Calculated properties

Q: What does DFT-PBE give for OsAl2 (P6422)?
A: The volume of the conventional unit cell is 127.3 Å³ and the number of atoms in the cell is 9.

Q: What does DFT-r2SCAN give for Cd2HgC3N6 (C2/m)?
A: The volume of the conventional unit cell is 326.5 Å³ and the number of atoms in the cell is 24.

Q: What does DFT-r2SCAN give for Mg2Hf6CN7 (Fm-3m)?
A: The volume of the conventional unit cell is 730.9 Å³ and the number of atoms in the cell is 64.

Q: What does DFT-r2SCAN give for PdIn (R-3m)?
A: The volume of the conventional unit cell (hexagonal axes) is 109.1 Å³, the number of formula units Z is 3 and the volume per atom is 18.19 Å³.

Task: estimate the DFT-r2SCAN result for Mn11Fe2Al2Si3 (I-4m2).
Answer: volume of the conventional unit cell (72 atoms) 884.9 Å³

Q: What does r2SCAN+rVV10 give for Ca6As2S3 (C2/m)?
A: The volume of the conventional unit cell (Z = 2) is 596.2 Å³.

Task: estimate the r2SCAN+rVV10 result for AcS (Fm-3m).
Answer: volume of the conventional unit cell (8 atoms) 224.2 Å³

Task: estimate the DFT-PBEsol result for In2Si2O7 (indium disilicate) (P21/m).
Answer: volume of the conventional unit cell 259.9 Å³ and number of atoms in the cell 22

Task: estimate the r2SCAN+rVV10 result for Rb2BiInBr6 (P-1).
Answer: volume of the conventional unit cell (Z = 1) 381.0 Å³

Task: estimate the MACE-MPA-0 (machine-learned potential) result for WV3N4 (Pmm2).
Answer: volume of the conventional unit cell (8 atoms) 72.71 Å³

Task: estimate the DFT-r2SCAN result for Cs2NaLi2Br5 (C2/m).
Answer: volume of the conventional unit cell 650.3 Å³, number of formula units Z 2 and volume per atom 32.51 Å³

Task: estimate the SCAN+rVV10 result for Nb2Ru3 (I4/mmm).
Answer: volume of the conventional unit cell (Z = 2) 154.4 Å³ and volume per atom 15.44 Å³

Q: What does DFT-r2SCAN give for Mg14NbSn (Amm2)?
A: The volume of the conventional unit cell is 700.5 Å³ and the number of atoms in the cell is 32.

Task: estimate the DFT-r2SCAN result for Ca2Pd2Cd (Immm).
Answer: volume of the conventional unit cell 226.4 Å³, number of formula units Z 2 and volume per atom 22.64 Å³

Q: What does PET-OMat-S (machine-learned potential) give for CsLiCuF4 (P4/mmm)?
A: The volume of the conventional unit cell (7 atoms) is 116.0 Å³.

Task: estimate the rev-vdW-DF2 result for Pt3TeSe2S3 (Cm).
Answer: volume of the conventional unit cell 360.6 Å³ and number of atoms in the cell 18